{"compound": "Cr2CoRh9", "space_group": "P4/mmm", "method": "r2SCAN meta-GGA", "cell volume V (Z = 1) [Å³]": 161.6, "volume per atom [Å³]": 13.47}
{"compound": "In3Al2NP4", "space_group": "R3m", "method": "GFN1-xTB (tight binding)", "conventional cell volume (hexagonal axes) [Å³]": 672.9, "number of formula units Z": 3, "volume per atom [Å³]": 22.43}
{"compound": "ZrVSiGe", "space_group": "Pm", "method": "RPBE", "unit cell volume [Å³]": 134.1, "number of formula units Z": 2}
{"compound": "PrZr2F11", "space_group": "Ibam", "method": "r2SCAN meta-GGA", "volume of the unit cell (56 atoms) [Å³]": 868.0}
{"compound": "β-Sn3N4", "method": "r2SCAN meta-GGA", "unit cell volume [Å³]": 233.0, "number of formula units Z": 2}
{"compound": "ordered In0.5Al2.5N2As", "space_group": "R3", "method": "PET-OMat-S (machine-learned potential)", "cell volume (hexagonal axes, 36 atoms) [Å³]": 584.6}
{"compound": "Bi2Te3-type In2Te3", "space_group": "R-3m", "method": "PBE+D3(BJ)", "cell volume (hexagonal axes, Z = 3) [Å³]": 449.7, "volume per atom [Å³]": 29.98}
{"compound": "AlPO4", "space_group": "Cmcm", "method": "HSE06 hybrid DFT", "volume of the unit cell (24 atoms) [Å³]": 233.0}
{"compound": "GdIn17Se9S9", "space_group": "P3m1", "method": "r2SCAN+rVV10", "unit cell volume [Å³]": 1142, "number of atoms in the cell": 36, "volume per atom [Å³]": 31.71}
{"compound": "cubic CaZrO3", "method": "revPBE+D3", "unit-cell volume (5 atoms) [Å³]": 69.70}
{"compound": "LiTaTeO6", "space_group": "R3", "method": "GGA-PBEsol", "unit cell volume (hexagonal axes, 27 atoms) [Å³]": 307.3}
{"compound": "K2TiSb2S6", "space_group": "C2/m", "method": "r2SCAN+rVV10", "unit cell volume (Z = 2) [Å³]": 560.8}
{"compound": "InGa3Al2P6", "space_group": "Pmm2", "method": "GGA-PBEsol", "volume of the unit cell [Å³]": 252.5, "number of formula units Z": 1}
{"compound": "In5Sb3Te3", "space_group": "Pmm2", "method": "PET-OMat-S (machine-learned potential)", "cell volume V (Z = 1) [Å³]": 419.2}
{"compound": "Na6CTe", "space_group": "R-3m", "method": "PET-OMat-S (machine-learned potential)", "unit-cell volume (hexagonal axes, 24 atoms) [Å³]": 680.1}
{"compound": "AgGe", "space_group": "Cmcm", "method": "HISS+SOC", "volume of the unit cell (Z = 4) [Å³]": 146.6}
{"compound": "Na2HfWO6", "space_group": "R-3", "method": "HSE06 hybrid DFT", "unit cell volume (hexagonal axes) [Å³]": 359.7, "number of atoms in the cell": 30}
{"compound": "Rb3Ta2AsS11", "space_group": "Cc", "method": "r2SCAN0", "cell volume V (Z = 4) [Å³]": 1838}
{"compound": "SiC", "space_group": "P6_3/mmc", "method": "r2SCAN meta-GGA", "cell volume V (Z = 2) [Å³]": 33.20}
{"compound": "AuAlTi2O6", "space_group": "P4/mmm", "method": "MACE-MPA-0 (machine-learned potential)", "unit cell volume (Z = 1) [Å³]": 111.5, "volume per atom [Å³]": 11.15}
{"compound": "CsScS2", "space_group": "C2/c", "method": "r2SCAN+SOC", "volume of the unit cell [Å³]": 578.1, "number of atoms in the cell": 16, "volume per atom [Å³]": 36.13}
{"compound": "β-GaSe", "method": "DFT-LDA", "unit cell volume [Å³]": 190.5, "number of atoms in the cell": 8}
{"compound": "Cs2NiH4", "space_group": "I4/mmm", "method": "SevenNet-0 (machine-learned potential)", "conventional cell volume (Z = 2) [Å³]": 286.7}
{"compound": "CsSbTe2", "space_group": "P2_1/c", "method": "r2SCAN+rVV10", "volume of the conventional unit cell (16 atoms) [Å³]": 661.4}
{"compound": "NaLi4NBr2", "space_group": "R-3m", "method": "r2SCAN meta-GGA", "unit cell volume (hexagonal axes, Z = 3) [Å³]": 396.4}
{"compound": "Ru3Sn2S2", "space_group": "R-3m", "method": "r2SCAN meta-GGA", "unit-cell volume (hexagonal axes) [Å³]": 369.8, "number of formula units Z": 3}
{"compound": "K2BrClF2", "space_group": "I4mm", "method": "SevenNet-0 (machine-learned potential)", "conventional cell volume [Å³]": 295.2, "number of atoms in the cell": 12, "volume per atom [Å³]": 24.60}
{"compound": "GePb3SiC4Sn", "space_group": "P1", "method": "GGA-PBEsol", "conventional cell volume [Å³]": 178.5, "number of formula units Z": 1, "volume per atom [Å³]": 17.85}
{"compound": "NaO3", "space_group": "Imm2", "method": "HSE06 hybrid DFT", "unit-cell volume [Å³]": 108.6, "number of atoms in the cell": 8, "volume per atom [Å³]": 13.58}
{"compound": "WNi8", "space_group": "I4/mmm", "method": "N12", "conventional cell volume [Å³]": 196.2, "number of atoms in the cell": 18}
{"compound": "NaCuS", "space_group": "P63/mmc", "method": "vdW-DF2", "unit cell volume [Å³]": 116.5, "number of atoms in the cell": 6}
{"compound": "MgAu2F12", "space_group": "P-4m2", "method": "SevenNet-l3i5+D3(BJ) (machine-learned potential)", "remark": "doubtful: it relaxed to a cell whose proportions differ from the given one's by over 8%", "cell volume V [Å³]": 253.3, "number of formula units Z": 1}